We ran r2SCAN+rVV10 on monoclinic copper hydrogen selenite (Cu(HSeO3)2) in P2₁/c and found that its heat capacity at constant volume (50 K) is 41 J/(mol K), its heat capacity at constant volume (100 K) is 85 J/(mol K), its heat capacity at constant volume (200 K) is 143 J/(mol K), its heat capacity at constant volume (298 K) is 179 J/(mol K), its heat capacity at constant volume (600 K) is 229 J/(mol K) and its heat capacity at constant volume (1000 K) is 250 J/(mol K). We ran r2SCAN on YPd7Bi2 in I4/mmm and found that its convex hull distance ΔE_hull is 52 meV/atom, its cohesive energy is 4.20 eV atom⁻¹, its D(EF) is 0.27 per eV per atom, its bare Sommerfeld coefficient is 6.4 mJ/(mol K²), its crystal density is 10.74 g/cm³ and its ΔHf (incl. SOC) is -0.428 eV atom⁻¹. When Sr2Pd2Al in Fdd2 is calculated with r2SCAN, the vibrational entropy at 50 K is 32.0 J/(mol K), the vibrational entropy at 100 K is 86.0 J/(mol K), the vibrational entropy at 200 K is 160.0 J/(mol K), the vibrational entropy at 298 K is 207.5 J/(mol K), the vibrational entropy at 600 K is 293.0 J/(mol K) and the vibrational entropy at 1000 K is 356.0 J/(mol K). We ran PBEsol+DMFT on tetragonal Y₆Co₄NiPd in I4/mmm and found that its Sommerfeld coefficient γ is 55.19 mJ/(mol K²). When trigonal Ga₄V₂O₉ in P3̄c1 is calculated with r2SCAN+U, the average atomic volume at 300 K is 9.96 Å3/atom, the density at 300 K is 5.83 g/cm³, the bulk modulus without zero-point or thermal effects is 231 GPa, the bulk modulus B at 0 K is 224 GPa, the bulk modulus B at 300 K is 222 GPa and the heat capacity at constant pressure (T = 300 K) is 285 J/(mol K). We ran r2SCAN on MoPt in Pmma and found that its convex hull distance ΔE_hull is 0.0 meV/atom, its cohesive energy is 6.00 eV atom⁻¹, its D(EF) is 0.69 per eV per atom, its bare Sommerfeld coefficient is 3.26 mJ/(mol K²), its crystal density is 15.98 g/cm³ and its ΔHf (incl. SOC) is -0.344 eV atom⁻¹. Measurements on MoPt (phase not stated) find a density of 15.7 g/cm³ (approximate). We ran r2SCAN on orthorhombic La₂PdSn₃ in Pmm2 and found that its convex hull distance ΔE_hull is 43 meV/atom, its cohesive energy is 4.46 eV atom⁻¹, its D(EF) is 0.34 per eV per atom, its bare Sommerfeld coefficient is 4.80 mJ/(mol K²), its crystal density is 7.33 g/cm³ and its ΔHf (incl. SOC) is -0.839 eV atom⁻¹. When monoclinic CoSe₅ in P2/m is calculated with r2SCAN, the convex hull distance ΔE_hull is 100 meV/atom, the cohesive energy is 2.96 eV atom⁻¹, the D(EF) is 0.51 per eV per atom, the bare Sommerfeld coefficient is 7.20 mJ/(mol K²) and the crystal density is 5.94 g/cm³. We ran r2SCAN on tetragonal BaNi₂As₂ in I4/mmm and found that its convex hull distance ΔE_hull is 0.0 meV/atom, its cohesive energy is 4.16 eV atom⁻¹, its D(EF) is 0.70 per eV per atom, its bare Sommerfeld coefficient is 8.20 mJ/(mol K²) and its crystal density is 6.68 g/cm³. We ran r2SCAN on a-Co₀.₆₈Ga₀.₂Zr₀.₁₂ (remark: a learned potential made the glass) and found that its phonon entropy Sph (T = 300 K) is 3.90 k_B per atom and its ZPE is 33.0 meV/atom. When hexagonal Zr₃NiCuAuAl₃ in P6̄ is calculated with r2SCAN, the convex hull distance ΔE_hull is 2 meV/atom, the cohesive energy is 5.07 eV atom⁻¹, the D(EF) is 0.39 per eV per atom, the bare Sommerfeld coefficient is 8.28 mJ/(mol K²), the crystal density is 7.33 g/cm³ and the ΔHf (incl. SOC) is -0.659 eV atom⁻¹. We ran PET-OMAD-S (machine-learned potential) on hexagonal Sc₂MoB₆ in P6/mmm and found that its lowest q = 0 optical phonon frequency ν_opt (minus sign if imaginary) is 245.6 cm⁻¹, its coefficient of linear expansion at 300 K averaged over the three principal axes is 7.344 ppm/°C, its Gruneisen gamma at 300 K is 1.606, its Cp(300 K) is 144.18 J/(mol K) and its S(298.15 K) is 102.69 J/(mol K).